| formula | Sommerfeld coefficient [mJ/(mol K²)], experimental |
|---|---|
| YbAs (heavy-fermion, low carrier density) | 270 |